Computed values

K3IrCl7 in Cm, No. 8 by r2SCAN+rVV10 -> energy above hull 85 meV/atom, cohesive energy 3.32 eV/atom, density 3.03 g/cm³, formation energy with spin-orbit coupling -1.556 eV/atom, cohesive energy with spin-orbit coupling 3.24 eV/atom
CaCd2ZnSe4 in R3m, No. 160, at p = 2 GPa by MS0 -> volume 27.8 Å³/atom